Calculated properties

| formula | symmetry | functional | volume of the unit cell [Å³] | number of formula units Z |
|---|---|---|---|---|
| Cd2 S1 Te1 | P3m1, No. 156 | PBEsol | 116.1 | 1 |